compound  space group  theory  result
K2AgLaBr6  No. 14  r2SCAN+rVV10  minimum Ag–Br interatomic distance 2.84 Å; minimum La–Br interatomic distance 2.93 Å; minimum K–Br interatomic distance 3.26 Å
MgCo6SbAs3  P-6m2  r²SCAN  minimum Co–As interatomic distance 2.27 Å; minimum Co–Sb interatomic distance 2.47 Å; minimum Mg–As interatomic distance 2.84 Å
CuAu3Ge  No. 11  r²SCAN  minimum Au–Ge interatomic distance 2.67 Å; minimum Cu–Au interatomic distance 2.68 Å
Ba3Zn2As4  No. 12  r2SCAN+rVV10  NN As–As separation 2.47 Å; minimum Zn–As interatomic distance 2.56 Å; minimum Ba–As interatomic distance 3.20 Å